Calculated properties

Formula; Space group; System; Functional; Remark; Result; experiment
pyrite-type PtP2; Pa-3; n-type carriers; r2SCAN + spin-orbit coupling; The undoped crystal's own electrons and holes change the coefficient by 10 μV/K or more up to 10¹⁸ per cm³ at 900 K, and the second set's often at heavier doping and lower temperature too. Those values hang on the gap, and on giving electrons and holes the same relaxation time. r2SCAN usually makes a gap too narrow. HSE06 gives these bands a gap of 1.69 eV; "S (600 K, doping 1e+18 cm⁻³) -692 μV K⁻¹; S (600 K, doping 1e+19 cm⁻³) -496 μV K⁻¹; S (600 K, doping 1e+20 cm⁻³) -312 μV K⁻¹; S (600 K, doping 1e+21 cm⁻³) -170 μV K⁻¹"; -
SrPd4Al6; P-6m2; -; r²SCAN; -; "L* 85; CIE a* -1; b* coordinate in CIELAB colour space 11; C* 11"; -
ThAgPO; P4/nmm; -; r2SCAN + spin-orbit coupling; -; "valence-band spin splitting Δv 0.00 meV; coefficient α of the SOC-induced valence-band spin splitting 0.00 eV Å; magnitude of the conduction-band spin splitting 0.00 meV; conduction band spin splitting parameter αc 0.00 eV Å"; -
tetragonal TiMo2B2; P4/mbm; -; r²SCAN; -; atomic volume 11.2 Å³ per atom; -
orthorhombic Hf3PdAl3; Cmcm; -; r²SCAN; -; "reflectivity at 450 nm 45 %; reflectivity at 550 nm 47 %; reflectivity at 633 nm 52 %; reflectivity at 650 nm 53 %"; -
triclinic SrWON2; P1; -; r²SCAN; -; "ε∞ 8.56; ionic dielectric constant 39.8; refr. index 2.93; birefringence δ 0.364; sub-bandgap reflectance 0.241; electronic polarisability 11.0 Å³ per formula unit"; -
rhombohedral K3Sc2AlSb3H3; R3; -; r²SCAN; -; E_f -0.55 eV/atom; -
monoclinic Cd2Zr3O8; C2/m; -; mBEEF; -; E_f -2.91 eV/atom; -
tetragonal Sc2TiAuO; P4/mmm; -; r²SCAN; -; "L* 78; CIE a* -2; b* coordinate in CIELAB colour space 4; C* 4"; -
monoclinic Sn5O6; P21/c; for T = 600 K; r2SCAN+rVV10; -; "phononic part of the thermal conductivity 2.1 W/mK; κ_lat without phonon-isotope scattering 2.1 W/mK; lattice thermal conductivity at a grain size of 100 nm 1.7 W/mK; lattice thermal diffusivity αL 0.94 mm²/s; heat capacity at constant volume (Cv) 2.27 MJ/(m³ K); heat-capacity-weighted mean anharmonic linewidth relative to frequency (%) 3.7"; -
monoclinic Sn2Se3S; Pm; -; r2SCAN+rVV10 and r2SCAN; -; "highest electromechanical coupling k² in the thickness-shear mode 0.1 %; maximum effective transverse piezoelectric coefficient e31,f 0.10 C/m2; maximum harvesting FOM (e31,f)²/(ε_0ε_r) 0.06 GPa"; -
monoclinic La3Pt3Ga; C2/m; -; r²SCAN; -; "N_5d(EF) of La in states/(eV·La atom) 0.86; N_4f(EF) of La in states/(eV·La atom) 0.094; N_5d(EF) of Pt in states/(eV·Pt atom) 0.15; N_4s(EF) of Ga in states/(eV·Ga atom) 0.061; N_4p(EF) of Ga in states/(eV·Ga atom) 0.54"; -
CaHCl(001) (P4/nmm)/MnO(100) (Fm-3m) heterojunction; -; -; r2SCAN+rVV10 with HSE06 band edges; -; "ΔEv (CaHCl relative to MnO) -2.33 eV; ΔEc (CaHCl relative to MnO) -0.41 eV"; -
orthorhombic HfPdSi; Pnma; -; r²SCAN; -; total magnetic moment per atom 0.00 μB/atom; -
Sr3Pt8Sn; R3m; -; r²SCAN; -; "N_4d(EF) of Sr in states/(eV·Sr atom) 0.24; N_5d(EF) of Pt in states/(eV·Pt atom) 0.47; N_5s(EF) of Sn in states/(eV·Sn atom) 0.026; N_5p(EF) of Sn in states/(eV·Sn atom) 0.76"; -
2H-ZnSe; -; -; G0W0 with spin-orbit coupling; -; theoretical band-gap energy 2.66 eV; band gap 2.8 eV (wurtzite, 0 K, direct)
monoclinic Y4N2Te2S; C2/m; -; r²SCAN; -; "average on-site IFC (Y) 167 N/m; average on-site IFC (N) 188 N/m; average on-site IFC (Te) 88 N/m; average on-site IFC (S) 100 N/m"; -
InGa3AsSb3; Amm2; -; PBEsol+D3(BJ); doubtful: it includes the strain energy of another functional's geometry; E_f -0.08 eV/atom; -
orthorhombic Sc3Ni2Ga9; Immm; -; r²SCAN; -; "imaginary part of the dielectric constant due to interband transitions at 0.5 eV 43; imaginary part of the dielectric constant due to interband transitions at 0.75 eV 30; imaginary part of the dielectric constant due to interband transitions at 1 eV 30; imaginary part of the dielectric constant due to interband transitions at 1.25 eV 31; imaginary part of the dielectric constant due to interband transitions at 1.5 eV 29; imaginary part of the dielectric constant due to interband transitions at 2 eV 27"; -
triclinic C20H14I2N4O2; P-1; -; r2SCAN+rVV10; -; "distance to the convex hull 407 meV/atom; energy of cohesion 5.04 eV/atom; crystal density 1.99 g cm⁻³; formation enthalpy with spin-orbit coupling 0.074 eV/atom"; -
orthorhombic HgCdS2; Pmn21; (100) surface plane, terminated by HgCdS2 over HgCdS2; r2SCAN+rVV10; -; average surface stress (fxx + fyy)/2 (positive in tension) 0.2 N/m; -
Cd3Ga2Cl8; C2/m; -; r2SCAN+rVV10; -; "m*h (2° off [101]) 1.3 m_0; hole eff. mass (b direction) 2.1 m_0; m* of holes at 23° from the c-axis 2.3 m_0"; -
monoclinic Ca2AlGaTa2O10; C2; -; r²SCAN; -; electron effective mass 0.96 m_0; -
monoclinic C10H4Br2N4S4; P21/c; -; r2SCAN+rVV10; -; "distance to the convex hull 381 meV/atom; energy of cohesion 4.82 eV/atom; crystal density 2.19 g cm⁻³"; -
beta-MoB; Cmcm; -; r²SCAN; -; "unscreened plasma frequency 6.9 eV; RMS Fermi speed 0.66 ×10⁶ m/s; N(EF) for both spins 0.43 per eV per atom; electron–phonon coupling constant λ 0.57; transport EPC parameter 0.60; energy below which phonons contribute 50% of the transport coupling constant λtr 26 meV"; -
tetragonal IrNi; P4/mmm; using the IrRh cell parameters; PBEsol; -; "electronic DOS in a window of about ±0.2 eV centered on the Fermi energy 1.534 states/eV per atom; average vF 3.092 10⁵ m/s; largest local magnetic moment (spin contribution) 0.000 μ_B; free-carrier plasma energy averaged over all directions 6.543 eV; Drude plasma frequency for light polarized in the basal plane 6.881 eV; free-carrier plasma energy in the c direction 5.809 eV"; -
rhombohedral LiHoS2; R-3m; n-type carriers; HSE06; -; "highest power factor normalised by the relaxation time at room temperature 11 ×10¹⁰ W/(m K² s); highest power factor normalised by the relaxation time at 600 K 31 ×10¹⁰ W/(m K² s); highest power factor normalised by the relaxation time at 900 K 55 ×10¹⁰ W/(m K² s)"; -
tetragonal HfCrAl5; P4/mmm; -; r²SCAN; -; "Hf 5d PDOS per atom integrated over occupied states 3.5; centre of gravity of the occupied Hf 5d states with respect to the Fermi energy -2.82 eV; Cr 3d PDOS per atom integrated over occupied states 5.4; centre of gravity of the occupied Cr 3d states with respect to the Fermi energy -2.12 eV; Al 3p PDOS per atom integrated over occupied states 2.1; centre of gravity of the occupied Al 3p states with respect to the Fermi energy -3.70 eV"; -
Rb4Mg3H10; Cmce; Cu on Mg's site, site 8f at 0 0.12 0.84; DD-RSH-CAM; further charges may be stable; "acceptor ionization energy (0/1−) 3.82 eV; Ec − ε(0/1−) 2.25 eV"; -
trigonal K3Bi2PaO9; P-3m1; -; r²SCAN; -; "mean net atomic charge of K from Bader analysis 0.85 e; mean net atomic charge of Bi from Bader analysis 2.65 e; mean net atomic charge of Pa from Bader analysis 2.97 e; mean net atomic charge of O from Bader analysis -1.20 e"; -
behierite (TaBO4); -; for T = 300 K; r²SCAN; -; "median mean free path of heat-carrying phonons 180 nm; median speed of heat-carrying phonons 4.1 km s⁻¹; thermal-conductivity-weighted median phonon lifetime 41 ps"; -
Ti2PbC; P63/mmc; -; r²SCAN; -; interband ε2 averaged over 800–2500 nm 26; -